Calculated properties

V-Mn-Ru compound V4MnRu3 in #123; r2SCAN; modulus of rigidity (G): 101 GPa; Young modulus: 257 GPa; Poisson ratio: 0.27; ρ: 8.75 g/cm3; hydrostatic bulk modulus: 185 GPa; universal anisotropic index: 0.00
RhIr4 in I4/m; r2SCAN; modulus of rigidity (G): 224 GPa; Young modulus: 556 GPa
Ti3Fe2Co in P-3m1; r2SCAN; modulus of rigidity (G): 89.0 GPa; Young modulus: 221 GPa; Poisson ratio: 0.24; ρ: 6.61 g/cm3; hydrostatic bulk modulus: 143 GPa; universal anisotropic index: 0.05
Cu3Au-type HfRh3; r2SCAN; modulus of rigidity (G): 126 GPa; Young modulus: 321 GPa; Poisson ratio: 0.28; ρ: 13.5 g/cm3; hydrostatic bulk modulus: 240 GPa; universal anisotropic index: 0.47
Tb-Pd-Sn compound Tb2Pd2Sn in #127; r2SCAN; modulus of rigidity (G): 33.5 GPa; Young modulus: 90.0 GPa; Poisson ratio: 0.35; ρ: 9.84 g/cm3; hydrostatic bulk modulus: 97.0 GPa; universal anisotropic index: 0.28
Rh2PdIn4 in I4/mmm; r2SCAN; modulus of rigidity (G): 46.0 GPa; Young modulus: 124 GPa; Poisson ratio: 0.34; ρ: 9.76 g/cm3; hydrostatic bulk modulus: 132 GPa; universal anisotropic index: 1.2
PbAc2I2 (lead actinium iodide) in #164; r2SCAN+rVV10; modulus of rigidity (G): 12 GPa; Young modulus: 29 GPa
LaCoNiSi2 (lanthanum cobalt nickel silicide) in #119; r2SCAN; modulus of rigidity (G): 81.2 GPa; Young modulus: 199 GPa; Poisson ratio: 0.23; ρ: 6.37 g/cm3; hydrostatic bulk modulus: 120 GPa; universal anisotropic index: 0.37